First-principles data

Crystal; Space group; Method; Remark; Result
TiNbC2; P4/mmm; DFT-r2SCAN; -; volume of the conventional unit cell (4 atoms) 43.41 Å³
AgAuAs2Te2; #5; r2SCAN+rVV10; -; "cell volume V (24 atoms) 613.0 Å³; volume per atom 25.54 Å³"
Cs2Sn2S5; #121; r2SCAN+rVV10; -; "volume of the conventional unit cell 1250 Å³; number of atoms in the cell 36"
BaSr2Ti2N5; #139; DFT-r2SCAN; -; unit cell volume (20 atoms) 323.4 Å³
YPtP2; I-4m2; DFT (LDA); -; cell volume (Z = 2) 142.9 Å³
Be2Zn2STe3; R3m; DFT-HSE06; -; "volume of the conventional unit cell (hexagonal axes) 559.5 Å³; number of formula units Z 3; volume per atom 23.31 Å³"
Ag3PdAl3; #107; EAM (force field); -; "cell volume 239.4 Å³; number of atoms in the cell 14"
ScHfIn; #129; DFT-PBEsol; -; "unit-cell volume (6 atoms) 136.6 Å³; volume per atom 22.77 Å³"
Sr4SeSBr4; #12; HSE06+D3; -; "volume of the conventional unit cell (Z = 2) 678.5 Å³; volume per atom 33.92 Å³"
Nd2O3; P-3m1; DFT-PBEsol; doubtful: the cell may not be fully relaxed; "cell volume (Z = 1) 72.43 Å³; volume per atom 14.49 Å³"
pavonite (AgBi3S5); -; DFT-PBEsol; -; "cell volume (36 atoms) 862.4 Å³; volume per atom 23.96 Å³"
Tl2CdGeTe4; I-42m; DFT-PBEsol; -; volume of the unit cell (Z = 2) 486.8 Å³